2H-MoSe₂, missing Se atom by DD-RSH-CAM (remark: The perfect crystal gains by a distortion that a defect or a carrier set off in another calculation, so it is probably unstable at 0 K, and these numbers are for the undistorted form) → (0/1-) defect level above the top of the valence band 0.88 eV, (0/1-) defect level below the bottom of the conduction band 0.57 eV
24R-SiC [R3m], Al on C's site, site 3a at 0 0 0.24 by HSE06 (remark: further charges may be stable) → (3+/2+) defect level above the top of the valence band 0.77 eV, (3+/2+) defect level below the bottom of the conduction band 1.84 eV, (2+/1+) defect level above the top of the valence band 0.78 eV, (2+/1+) defect level below the bottom of the conduction band 1.82 eV, (1+/0) defect level above the top of the valence band 1.27 eV, (1+/0) defect level below the bottom of the conduction band 1.34 eV
GaTeCl [Pnnm], Te self-interstitial by HSE06 (remark: further charges may be stable) → (4+/3+) defect level above the top of the valence band 0.18 eV, (4+/3+) defect level below the bottom of the conduction band 2.85 eV, (3+/2+) defect level above the top of the valence band 0.21 eV, (3+/2+) defect level below the bottom of the conduction band 2.81 eV, (2+/0) defect level above the top of the valence band 0.90 eV, (2+/0) defect level below the bottom of the conduction band 2.13 eV
Zr₃O₃N₂ [Cmcm], Al incorporated on the Zr sublattice, Wyckoff 4c, x = 0, y = 0.19, z = 0.25 by r2SCAN with HSE06 band edges (remark: further charges may be stable) → (0/1-) defect level above the top of the valence band 0.66 eV, (0/1-) defect level below the bottom of the conduction band 3.42 eV
defect chalcopyrite ZnGa₂S₄, N incorporated on the S sublattice by HSE06 → (0/1-) defect level above the top of the valence band 1.37 eV, (0/1-) defect level below the bottom of the conduction band 2.17 eV
sulvanite-type Cu₃TaS₄, Ta self-interstitial by r2SCAN with HSE06 band edges → (0/1-) defect level above the top of the valence band 2.69 eV, (0/1-) defect level below the bottom of the conduction band 0.23 eV
tetragonal PbTiO₃ [P4mm], F incorporated on the O sublattice, 1b position, fractional coordinates 0.5, 0.5, 0.84 by HSE06 (remark: further charges may be stable) → (1+/0) defect level above the top of the valence band 2.35 eV, (1+/0) defect level below the bottom of the conduction band 0.77 eV
zircon-type ScAsO₄, O self-interstitial by r2SCAN with HSE06 band edges (remark: further charges may be stable) → (0/2-) defect level above the top of the valence band 2.84 eV, (0/2-) defect level below the bottom of the conduction band 3.16 eV
Ba8Al10O5(BO3)12 [P-1], interstitial H by HSE06 → (1+/1-) defect level above the top of the valence band 3.96 eV, (1+/1-) defect level below the bottom of the conduction band 2.29 eV
GaN, N self-interstitial adjacent to S incorporated on the N sublattice by HSE06 (remark: S_N–N_i(+4) has rearranged away from the named sites; S_N–N_i(+4) may not be converged; the host may rearrange around S_N–N_i(+2)) → (4+/2+) defect level above the top of the valence band 0.20 eV, (4+/2+) defect level below the bottom of the conduction band 3.00 eV
CuAsO₄ [C2/m], missing As atom by r2SCAN+rVV10 with HSE06 band edges (remark: further charges may be stable) → (1+/0) defect level above the top of the valence band 0.90 eV, (1+/0) defect level below the bottom of the conduction band 1.25 eV, (0/1-) defect level above the top of the valence band 1.58 eV, (0/1-) defect level below the bottom of the conduction band 0.57 eV
normal spinel Mg₂TiO₄, missing Mg atom by HSE06 → (1-/2-) defect level above the top of the valence band 1.55 eV, (1-/2-) defect level below the bottom of the conduction band 4.75 eV
AuCl [I4₁/amd], missing Cl atom by r2SCAN+rVV10 with HSE06 band edges → (1+/0) defect level above the top of the valence band 0.15 eV, (1+/0) defect level below the bottom of the conduction band 2.00 eV, (0/1-) defect level above the top of the valence band 0.98 eV, (0/1-) defect level below the bottom of the conduction band 1.17 eV
Ba4TiN4 [P-1], interstitial N by DD-RSH-CAM → (1+/0) defect level above the top of the valence band 0.82 eV, (1+/0) defect level below the bottom of the conduction band 1.09 eV, (0/1-) defect level above the top of the valence band 1.25 eV, (0/1-) defect level below the bottom of the conduction band 0.67 eV
amorphous SnO2, Ge on Sn's site, mean over sites by HSE06 (remark: this method failed its lab check; a learned potential made the glass; the carrier often lies away from the defect) → (1+/0) defect level above the top of the valence band 0.89 eV, (1+/0) defect level below the bottom of the conduction band 1.42 eV
M'-LuTaO₄ [P2/c], F incorporated on the O sublattice, Wyckoff position 4g (0.25, 0.08, 0.59) by HSE06 → (1+/0) defect level above the top of the valence band 4.87 eV, (1+/0) defect level below the bottom of the conduction band 0.88 eV, (0/1-) defect level above the top of the valence band 5.39 eV, (0/1-) defect level below the bottom of the conduction band 0.37 eV
kesterite Cu₂ZnSnS₄, Mg incorporated on the Cu sublattice, Wyckoff 2c, x = 0, y = 0.5, z = 0.25 by r2SCAN with HSE06 band edges (remark: further charges may be stable) → (1+/0) defect level above the top of the valence band 1.29 eV, (1+/0) defect level below the bottom of the conduction band 0.02 eV
monoclinic HfO₂, Ca incorporated on the Hf sublattice adjacent to C incorporated on the O sublattice by PBE0 (remark: the host may rearrange around C_O–Ca_Hf(+4)) → (4+/2+) defect level above the top of the valence band 2.86 eV
rutile ZnF₂ [P4₂/mnm], Al incorporated on the Zn sublattice by r2SCAN with HSE06 band edges → (1+/0) defect level above the top of the valence band 6.04 eV, (1+/0) defect level below the bottom of the conduction band 0.11 eV
Mg₂GeSiN₄ [Pmn2₁], Li incorporated on the Mg sublattice by DD-RSH-CAM (remark: further charges may be stable) → (1+/0) defect level above the top of the valence band 0.54 eV, (1+/0) defect level below the bottom of the conduction band 4.28 eV, (0/1-) defect level above the top of the valence band 1.52 eV, (0/1-) defect level below the bottom of the conduction band 3.30 eV
CsLiHgTe₂ [I4̄m2], La incorporated on the Hg sublattice by r2SCAN+rVV10 with HSE06 band edges → (1+/0) defect level above the top of the valence band 1.49 eV, (1+/0) defect level below the bottom of the conduction band 0.01 eV
Bi₃GaS₆ [Cmc2₁], S-on-Ga antisite by r2SCAN+rVV10 with HSE06 band edges → (3+/1+) defect level above the top of the valence band 0.97 eV, (3+/1+) defect level below the bottom of the conduction band 1.17 eV, (1+/1-) defect level above the top of the valence band 1.09 eV, (1+/1-) defect level below the bottom of the conduction band 1.05 eV
zinc-blende ZnS [F4̄3m], Cu incorporated on the Zn sublattice by HSE06 (remark: further charges may be stable) → (0/1-) defect level above the top of the valence band 1.07 eV, (0/1-) defect level below the bottom of the conduction band 2.31 eV [measured: ZnS (zinc blende, F-43m): defect level above the valence band = 1.2 eV (for Cu, acceptor)]
low quartz (SiO₂), Na at an interstitial site adjacent to Mg incorporated on the Si sublattice by r²SCAN (remark: the host may rearrange around Mg_Si–Na_i(+1)) → (1+/0) defect level above the top of the valence band 0.62 eV